Al<sub>3</sub>P<sub>2</sub>Sb [Imm2, no. 44] | TPSS | unit-cell volume 280.3 Å³ | number of formula units Z 2 | volume per atom 23.36 Å³
Cd2BeZnS2Se2 [Pm] | DFT (r2SCAN) | volume of the unit cell 179.4 Å³ | number of atoms in the cell 8
TiSSe [R-3m, no. 166] | r²SCAN+D3(BJ) | unit cell volume (hexagonal axes) 373.2 Å³ | number of formula units Z 6
Nb<sub>4</sub>Sn<sub>2</sub>C<sub>3</sub> [P-3m1, no. 164] | r²SCAN+rVV10 | unit cell volume (9 atoms) 130.7 Å³ | volume per atom 14.52 Å³